DFT results

Compound & Space group & Theory & Remark & Result \\
\hline
monoclinic Li$_{3}$TiAl$_{2}$O$_{6}$ & C2/m, #12 & PET-OMat-S (machine-learned potential) & - & volume of the conventional unit cell (Z = 2) 210.7 Å³ \\
rock-salt barium monosulfide & Fm$\bar{3}$m, #225 & MACE-MPA-0+D3(BJ) (machine-learned potential) & - & volume of the unit cell 262.0 Å³; number of atoms in the cell 8 \\
orthorhombic Ta$_{2}$Si$_{2}$CGe$_{3}$ & Cmm2, #35 & DFT (LDA) & - & volume of the unit cell (Z = 4) 500.8 Å³; volume per atom 15.65 Å³ \\
hexagonal ZrHfC$_{2}$ & P$\bar{6}$m2, #187 & DFT (PBEsol) & - & unit cell volume 49.78 Å³; number of formula units Z 1; volume per atom 12.44 Å³ \\
cubic perovskite BaNbO3 & Pm-3m & SCAN+rVV10 & - & volume of the conventional unit cell (Z = 1) 68.29 Å³ \\
rhombohedral Mn$_{2}$FeNbO$_{6}$ & R3, #146 & r²SCAN+U & - & volume of the unit cell (hexagonal axes) 335.1 Å³; number of formula units Z 3 \\
ferroelectric orthorhombic zirconium(IV) oxide & - & DFT (PBEsol) & - & unit cell volume (12 atoms) 133.7 Å³; volume per atom 11.14 Å³ \\
hexagonal tricopper phosphide (Cu$_{3}$P) & P6$_{3}$/mmc, #194 & PET-OMat-S (machine-learned potential) & - & volume of the unit cell 101.9 Å³; number of formula units Z 2; volume per atom 12.74 Å³ \\
monoclinic LuWO$_{4}$ & P2/c, #13 & DFT (r2SCAN) & - & conventional cell volume 141.5 Å³; number of formula units Z 2 \\
rhombohedral HfTiC & R3m, #160 & DFT (PBEsol) & - & volume of the conventional unit cell (hexagonal axes, 9 atoms) 129.7 Å³ \\
orthorhombic Cu$_{3}$SbTe$_{2}$S$_{2}$ & Cmm2, #35 & SevenNet-0 (machine-learned potential) & doubtful: it relaxed to a cell whose proportions differ from the given one's by over 8% & unit cell volume (16 atoms) 384.8 Å³ \\
Rb2K2Zn2SnSi & Amm2 & DFT (PBEsol) & - & unit-cell volume 541.6 Å³; number of atoms in the cell 16 \\
orthorhombic Au$_{2}$HgSiS$_{2}$Se$_{2}$ & Fmm2, #42 & DFT (LDA) & - & cell volume V 718.7 Å³; number of atoms in the cell 32 \\
monoclinic titanium(III) oxyfluoride (TiOF) & P2$_{1}$/c, #14 & r²SCAN+rVV10 & - & cell volume V 136.4 Å³; number of formula units Z 4 \\
InGa3N2As2 & Cm & DFT (r2SCAN) & - & conventional cell volume 286.3 Å³; number of formula units Z 2 \\
tetragonal Ga$_{2}$CS & I$\bar{4}$2d, #122 & DFT (r2SCAN) & - & unit cell volume (16 atoms) 252.4 Å³ \\